{"compound": "CeNCl", "space_group": "P4/nmm", "method": "DFT-HSE06", "calculated band gap [eV]": 2.46}
{"compound": "Ni4ZnIn intermetallic", "space_group": "Amm2", "method": "DFT-r2SCAN", "calculated band gap [eV]": 0.00}
{"compound": "SrNiSn4 intermetallic", "space_group": "Cmcm", "method": "DFT-r2SCAN", "calculated band gap [eV]": 0.00}
{"compound": "lanthanum ruthenium vanadium oxide La2RuVO6", "space_group": "P2_1/c", "method": "r²SCAN+U", "calculated band gap [eV]": 0.35}